## Rh2Ga2Ge in #164
PBEsol+DMFT results
Sommerfeld parameter γ: 6.125 mJ/(mol K²)

## VFe4Ga in #12
DFT-r2SCAN results
E_above_hull: 46 meV atom⁻¹
energy of cohesion: 4.46 eV per atom
D(EF): 0.59 per eV per atom
bare linear specific-heat coefficient γb: 8.40 mJ/(mol K²)
crystal density: 7.75 g/cm^3

## bowieite (rhodium sesquisulfide) (Rh2S3)
DFT-r2SCAN results
CV,m at 50 K: 12.5 J/(mol K)
CV,m at 100 K: 45.5 J/(mol K)
CV,m at 200 K: 89.5 J/(mol K)
CV,m at 298 K: 106.5 J/(mol K)
CV,m at 600 K: 120.0 J/(mol K)
CV,m at 1000 K: 123.0 J/(mol K)

## FeSi2 in Fm-3m, (110) surface, 5.7 Å film
PBEsol+DMFT results
Sommerfeld parameter γ: 6.063 mJ/(mol K²)

## EuNiAmSbO6 in #216
r²SCAN+U results
E_above_hull: 145 meV atom⁻¹
D(EF): 0.81 per eV per atom
bare linear specific-heat coefficient γb: 19.1 mJ/(mol K²)
crystal density: 9.01 g/cm^3
heat of formation with spin-orbit effects included: -2.329 eV per atom

## Li2Ga in #63
DFT-r2SCAN results
E_above_hull: 0.0 meV atom⁻¹
energy of cohesion: 2.32 eV per atom
D(EF): 0.21 per eV per atom
bare linear specific-heat coefficient γb: 1.47 mJ/(mol K²)
crystal density: 3.03 g/cm^3

## Y4CoPt in #15
DFT-r2SCAN results
E_above_hull: 64 meV atom⁻¹
energy of cohesion: 4.96 eV per atom
D(EF): 0.67 per eV per atom
bare linear specific-heat coefficient γb: 9.54 mJ/(mol K²)
crystal density: 6.66 g/cm^3
heat of formation with spin-orbit effects included: -0.474 eV per atom

## Ca2RhPtZn in Imm2
DFT-r2SCAN results
E_above_hull: 0.0 meV atom⁻¹
energy of cohesion: 4.10 eV per atom
D(EF): 0.34 per eV per atom
bare linear specific-heat coefficient γb: 4.05 mJ/(mol K²)
crystal density: 7.20 g/cm^3
heat of formation with spin-orbit effects included: -0.727 eV per atom

## FrNa4Hg3F12 in #204
DFT-r2SCAN results
E_above_hull: 23 meV atom⁻¹
D(EF): 0.76 per eV per atom
bare linear specific-heat coefficient γb: 35.8 mJ/(mol K²)
crystal density: 6.29 g/cm^3
heat of formation with spin-orbit effects included: -2.218 eV per atom

## LaYNiPt in Amm2
DFT-r2SCAN results
E_above_hull: 26 meV atom⁻¹
energy of cohesion: 5.40 eV per atom
D(EF): 0.73 per eV per atom
bare linear specific-heat coefficient γb: 6.84 mJ/(mol K²)
crystal density: 8.85 g/cm^3
heat of formation with spin-orbit effects included: -0.788 eV per atom

## Cs2RbAgCl5 in Cmc21
r²SCAN+rVV10 results
E_above_hull: 63 meV atom⁻¹
energy of cohesion: 3.10 eV per atom
D(EF): 0.35 per eV per atom
bare linear specific-heat coefficient γb: 7.47 mJ/(mol K²)
crystal density: 3.62 g/cm^3

## Sc5ZrIn4 in Pmmm
DFT-r2SCAN results
E_above_hull: 70 meV atom⁻¹
energy of cohesion: 3.96 eV per atom
D(EF): 0.69 per eV per atom
bare linear specific-heat coefficient γb: 16.2 mJ/(mol K²)
crystal density: 5.69 g/cm^3

## Ba5In4Ga in #123
DFT-r2SCAN results
E_above_hull: 66 meV atom⁻¹
energy of cohesion: 2.76 eV per atom
D(EF): 0.07 per eV per atom
bare linear specific-heat coefficient γb: 1.7 mJ/(mol K²)
crystal density: 5.25 g/cm^3

## Rh3Au in #221
PBEsol+DMFT results
Sommerfeld parameter γ: 28.744 mJ/(mol K²)

## BaPdCuSn2 in #119
DFT-r2SCAN results
E_above_hull: 62 meV atom⁻¹
energy of cohesion: 3.85 eV per atom
D(EF): 0.52 per eV per atom
bare linear specific-heat coefficient γb: 6.10 mJ/(mol K²)
crystal density: 7.34 g/cm^3
heat of formation with spin-orbit effects included: -0.535 eV per atom

## Sr2ZrRuO6 in #225
DFT-r2SCAN results
E_above_hull: 10 meV atom⁻¹
energy of cohesion: 6.07 eV per atom
D(EF): 0.24 per eV per atom
bare linear specific-heat coefficient γb: 5.7 mJ/(mol K²)
crystal density: 5.88 g/cm^3

## MnGe53 in #216, element: Mn
a learned potential, harmonic, at constant volume, on a structure that the potential relaxed and DFT didn't results
constant-volume heat capacity CV at 298 K (MLIP, harmonic approximation): 1237 J/(mol K)

## VZrPt2S8 in #156, at 0.5 GPa
PBEsol+DMFT results
Sommerfeld parameter γ: 46.15 mJ/(mol K²)

## O3-nickel dioxide (NiO2)
r²SCAN+U+rVV10 results
CV,m at 50 K: 3.3 J/(mol K)
CV,m at 100 K: 10.8 J/(mol K)
CV,m at 200 K: 31.8 J/(mol K)
CV,m at 298 K: 48.0 J/(mol K)
CV,m at 600 K: 66.3 J/(mol K)
CV,m at 1000 K: 71.7 J/(mol K)

## Cu5Zn4Al in #123
DFT-r2SCAN results
E_above_hull: 20 meV atom⁻¹
energy of cohesion: 3.03 eV per atom
D(EF): 0.22 per eV per atom
bare linear specific-heat coefficient γb: 5.2 mJ/(mol K²)
crystal density: 8.04 g/cm^3

## TlCuPu2O8 in #65
DFT-r2SCAN results
E_above_hull: 101 meV atom⁻¹
energy of cohesion: 4.92 eV per atom
D(EF): 0.09 per eV per atom
bare linear specific-heat coefficient γb: 2.5 mJ/(mol K²)
crystal density: 9.19 g/cm^3
heat of formation with spin-orbit effects included: -2.044 eV per atom

## ZrO2 in Pnma
DFT-r2SCAN results
CV,m at 50 K: 4.8 J/(mol K)
CV,m at 100 K: 18.0 J/(mol K)
CV,m at 200 K: 42.3 J/(mol K)
CV,m at 298 K: 55.8 J/(mol K)
CV,m at 600 K: 69.0 J/(mol K)
CV,m at 1000 K: 72.6 J/(mol K)
measured: ZrO2 (phase not stated): heat capacity 56.191 J/(mol K) (single crystal, 298.15 K, calorimetry)

## WCo2Pt in #123
PBEsol+DMFT results
Sommerfeld parameter γ: 4.840 mJ/(mol K²)

## scheelite-type zirconium orthosilicate (ZrSiO4)
PET-OMAD-S (machine-learned potential) results
directionally averaged linear coefficient of thermal expansion (CTE) at room temperature: 4.638 ppm/°C
Gruneisen gamma at room temperature: 1.135
heat capacity at room temperature under constant pressure: 100.98 J/(mol K)
S at 298.15 K: 80.40 J/(mol K)
measured: ZrSiO4 (phase not stated): linear thermal expansion coefficient 4.2 10⁻⁶/K (298 to 1273 K, mean over range), heat capacity 98.7 J/(mol K) (298 K); ZrSiO4 (zircon, I41/amd): Grüneisen parameter 0.99 (from thermal expansion, bulk modulus and specific heat, from elastic constants), standard entropy 82.52 J/(mol K) (298 K)

## Ba2Y2S5 in #11
PET-MAD, harmonic, at constant volume, on a structure that the potential relaxed and DFT didn't results
constant-volume heat capacity CV at 298 K (MLIP, harmonic approximation): 210.6 J/(mol K)

## BaBe2Si2O7 in #31
DFT-r2SCAN results
CV,m at 50 K: 25 J/(mol K)
CV,m at 100 K: 64 J/(mol K)
CV,m at 200 K: 131 J/(mol K)
CV,m at 298 K: 182 J/(mol K)
CV,m at 600 K: 256 J/(mol K)
CV,m at 1000 K: 282 J/(mol K)

## Pt5AlP in #123
DFT-r2SCAN results
E_above_hull: 0.0 meV atom⁻¹
energy of cohesion: 5.72 eV per atom
D(EF): 0.12 per eV per atom
bare linear specific-heat coefficient γb: 2.03 mJ/(mol K²)
crystal density: 16.4 g/cm^3
heat of formation with spin-orbit effects included: -0.620 eV per atom

## MgTiTa in #129
PBEsol+DMFT results
Sommerfeld parameter γ: 7.173 mJ/(mol K²)

## TiCo3Al2 in #123, (110) surface, 4.1 Å thin film
PBEsol+DMFT results
Sommerfeld parameter γ: 22.644 mJ/(mol K²)

## EuRuGeSi in #11
DFT-r2SCAN results
E_above_hull: 0.0 meV atom⁻¹
energy of cohesion: 5.03 eV per atom
D(EF): 0.62 per eV per atom
bare linear specific-heat coefficient γb: 5.84 mJ/(mol K²)
crystal density: 7.70 g/cm^3

## Mn4GaAl, (100)-cut slab, t_film ≈ 8 Å, surface ∥ parent {110}_tet
PBEsol+DMFT results
Sommerfeld parameter γ: 13.812 mJ/(mol K²)

## Ba2Au3Sn in #44
DFT-r2SCAN results
E_above_hull: 53 meV atom⁻¹
energy of cohesion: 3.69 eV per atom
D(EF): 0.47 per eV per atom
bare linear specific-heat coefficient γb: 6.66 mJ/(mol K²)
crystal density: 8.94 g/cm^3
heat of formation with spin-orbit effects included: -0.756 eV per atom